Simulation summary

Q: What does r2SCAN meta-GGA give for half-Heusler NiZrGe?
A: The cell volume (12 atoms) is 200.9 Å³.